{"formula": "ScInS3", "sg": "No. 36", "xc": "HSE06+D3", "magnetic moment [μB per formula unit]": 0.00}
{"formula": "Nb2InSn", "sg": "P2/m", "xc": "r2SCAN", "magnetic moment [μB per formula unit]": 0.00}
{"formula": "Ba2TaIrSe6", "sg": "No. 58", "xc": "PBEsol", "magnetic moment [μB per formula unit]": 0.00}
{"formula": "ThMn12-type TiBe12", "xc": "vdW-DF2", "magnetic moment [μB per formula unit]": 0.00}
{"formula": "Ca5Ge2Po2", "sg": "No. 142", "xc": "r2SCAN", "magnetic moment [μB per formula unit]": 0.00}
{"formula": "BaAuO2", "sg": "P4/mmm", "xc": "r2SCAN", "magnetic moment [μB per formula unit]": 0.00}
{"formula": "BaAl2O(BO3)2", "sg": "No. 155", "xc": "r2SCAN", "magnetic moment [μB per formula unit]": 0.00}
{"formula": "Mn2FeCo", "sg": "No. 47", "xc": "PBE", "remark": "another spin order may be lower", "magnetic moment [μB per formula unit]": 6.54}
{"formula": "HI", "sg": "Cmc21", "xc": "HSE06+D3", "magnetic moment [μB per formula unit]": 0.00}
{"formula": "RbCdSb", "sg": "P63/mmc", "xc": "r²SCAN+rVV10", "magnetic moment [μB per formula unit]": 0.00}
{"formula": "Fe3Pt2Ni", "sg": "No. 12", "xc": "r2SCAN", "magnetic moment [μB per formula unit]": 10.52}
{"formula": "FeZrSbO6", "sg": "P21/c", "xc": "r2SCAN", "magnetic moment [μB per formula unit]": 0.00}